DFT results

According to DFT-r2SCAN, Hf6RuGa2 (space group P-62m) has a real part of the dielectric function at 633 nm of 2.1 and an imaginary part of the dielectric function at 633 nm of 16.
According to r2SCAN+rVV10, I-42m V3S(110) on a Fm-3m LaMg3(111) substrate has an interfacial work of separation of 2.20 J m-2, a shortest nearest-neighbor distance across the interface of 2.49 Å and a ΔΦ (V3S relative to LaMg3) of 0.569 eV.
At the optB88-vdW level, Sr2CaIn2As4 (space group C2/m) (remark: doubtful: it includes the strain energy of another functional's geometry) shows a ΔHf of -0.8 eV/atom.
At the DFT-r2SCAN level, Ag2AuSb (space group I4/mmm) shows a D(EF) of 0.33 per eV per atom.
At the r2SCAN + spin-orbit coupling level, MnFe3 (space group P63/mmc) shows a spin magnetization of 0.73 T.
At the DFT-r2SCAN level, Lu2O2(O2) (space group C2/m) shows an elastic constant C44 of 93.8 GPa, an elastic constant C55 of 109 GPa, an elastic constant C66 of 76.1 GPa, an elastic constant C15 of -43.3 GPa, an elastic constant C25 of 16.0 GPa and an elastic constant C35 of 6.7 GPa.
At the r2SCAN+U level, CoMnO4 (space group P-1) shows a hole effective mass at 21° from the c* axis of 2.0 mₑ, a m*h (21° off [110]) of 2.6 mₑ and a m*h (20° off [1−10]) of 3.7 mₑ.
At the r2SCAN+rVV10 level, Sr2EuSbBr3 (space group P4/mmm) shows a me* (∥ ab) of 0.60 mₑ and an electron effective mass along [001] of 0.28 mₑ.
According to r2SCAN+rVV10, CaBr2·H2O (space group Pnma) has an electron effective mass me* along the b direction of 0.43 mₑ, an electron effective mass along [001] of 0.97 mₑ and an effective mass of electrons along the crystallographic a axis of 1.1 mₑ.
At the DFT-PBEsol level, PbMg4Se5 (space group Imm2) (on the lattice of PbCd4Se5) shows a calculated bandgap of 1.7 eV.
At the DFT-r2SCAN level, Y2AlSe (space group Cmcm) shows a hyperbolic window width of 0.00 eV and an average imaginary part of the interband relative permittivity (800–2500 nm) of 25.
According to DFT-r2SCAN, ZrGeO4 (space group Cmmm) has a calculated direct band gap of 1.946 eV.
According to DFT-HSE06, B on Si's site next to C on N's site in Si2N2O (space group Cmc21) (remark: B_Si–C_N(+2) has rearranged away from the named sites; the host may rearrange around B_Si–C_N(+2); B_Si–C_N can rearrange into a lower defect; shallow levels aren't counted) has a highest stable charge state q_max of 2 e.
According to DFT-HSE06, Tl2Fe(CO3)2 (space group C2/m) has a max. abs. magnetic moment per Fe atom (within atomic spheres) of 3.49 μB.
At the DFT-r2SCAN level, Sr6CuAg2 (space group C2/m) shows a ΔHf of -0.1 eV/atom.
At the r2SCAN+rVV10 with HSE06 band edges level, a gallium-on-copper antisite defect in CuGa2AsTe2 (space group I-4m2) (in the growth that favours it most) (remark: further charges may be stable) shows a formation energy with the Fermi level at midgap of 1.31 eV.
According to PET-OMat-S (machine-learned potential), CeCuGe (space group P63/mmc) (+1.6% biaxial strain in the (0001) plane) has a lowest Γ-point phonon frequency excluding acoustic modes (imaginary reported as negative) of 47.62 cm-1.
At the r2SCAN+SOC level, a substitutional carbon impurity at the germanium site (next to 2 Ge and 2 Sn) in Sn5Ge5Si2 (space group Pm) (1 in 10) (remark: doubtful: it includes the strain energy of another functional's geometry) shows a substitution energy of 3.3 eV.
According to DFT-HSE06, a (1 0 -1)-oriented C12H14N2NiO4 surface (space group C2/c) (a half-occupied layer of H termination above 0.5 H (out of C2H), a half-occupied layer of H, a half-occupied layer of N, a half-occupied layer of C, a half-occupied layer of CH, a half-occupied layer of H, a half-occupied layer of H, H, H, a half-occupied layer of CH, a half-occupied layer of C, a half-occupied layer of N, a half-occupied layer of H, C2H0.5 (out of C2H), O, a half-occupied layer of H and O, from the bulk band edges) has a surface ionisation energy of 6.5 eV.
According to r2SCAN+rVV10, CsNiPu2Se4 (space group Cmcm) has a shortest Ni–Se distance of 2.40 Å, a shortest Pu–Se distance of 2.85 Å and a shortest Cs–Se distance of 3.48 Å.
According to DFT-r2SCAN, Mg4Ag3Sn (space group R-3m) has a ħω_p (intraband, unscreened) of 6.66 eV, a lowest plasmon energy of 10.66 eV, a localised surface plasmon Q factor (−ε1/ε2) for 633 nm light of 0.93, a solar-weighted absorptance of an optically thick sample of 23 %, a daylight transmission at 10 nm thickness of 17 % and a hyperbolic window width of 0.00 eV.
According to DFT-r2SCAN, CaPtGa2 (space group Cmcm) has a pressure coefficient of the highest-frequency mode of 6.0 cm-1/GPa, a Grueneisen coefficient of the highest-lying vibrational mode of 1.60 and a B of 61 GPa.
At the r2SCAN+rVV10 with HSE06 band edges level, a vacancy on the copper sublattice in KCu2NbSe4 (space group Ama2) (site 4b at 0.25 0.39 0.25, in the growth that favours it most) shows a formation energy at the VBM for charge state 0 of 1.12 eV and a formation energy at the VBM for charge state -1 of 1.25 eV.
At the DFT-r2SCAN level, Cu2MgSnSe4 (space group P-42m) shows an average vibrational frequency of the copper atoms of 113 cm-1, an average vibrational frequency of the magnesium atoms of 248 cm-1, an average vibrational frequency of the tin atoms of 135 cm-1 and an average vibrational frequency of the selenium atoms of 148 cm-1.